| Compound | Space group | System | Method | Remark | Result | experiment |
|---|---|---|---|---|---|---|
| Ba<sub>2</sub>YFe<sub>3</sub>O<sub>8</sub> | P4/mmm | - | vdW-DF-cx | - | mean density of states in a window of roughly ±0.4 eV centred on E<sub>F</sub> 0.420 states/eV per atom; spin polarisation near the Fermi level -41.90 %; maximum site-projected spin moment 3.639 μ_B | ordered moment = 3.8 μB (for Fe, 10 K, neutron diffraction) |
| InTaO4 | C2/m | at 600 K | DFT (r2SCAN) | - | grain-interior phonon thermal conductivity parallel to a at 100 nm grain size 2.1 W/m-K; lattice thermal conductivity along the b axis within a single 100 nm grain 4.2 W/m-K; κ<sub>L</sub> along c in a single 100 nm grain 2.0 W/m-K | - |
| MnAl<sub>3</sub> | I4/mmm | - | DFT (r2SCAN) | metallic, and in good metals electrons carry most of the heat | electronic thermal conductivity at 300 K from the Wiedemann–Franz law (PBEsol) 23 W/m-K; B/G ratio 1.10; longitudinal wave velocity 6.69 km/s; v<sub>t</sub> 4.29 km/s; average sound velocity 4.71 km/s; Debye temperature θ<sub>D</sub> 577 K; κ<sub>L</sub>,min 1.4 W/m-K | - |
| Mn<sub>2</sub>Fe<sub>5</sub>AlB<sub>2</sub> | P4/mbm | - | DFT (r2SCAN) | - | number of electrons in occupied 2p states per B atom 2.8; occupied B 2p band centre relative to E<sub>F</sub> -4.55 eV | - |